Computed values

MgCoIn5 in P4/mmm, No. 123; r²SCAN; volume of the unit cell (7 atoms): 153.0 Å³; volume per atom: 21.86 Å³
Ba6Ru2N6O in R-3, No. 148; HSE06 (remark: doubtful: the cells may be in different spin or electronic states, so their differences needn't come from the stated change); unit cell volume (hexagonal axes): 962.5 Å³; number of atoms in the cell: 45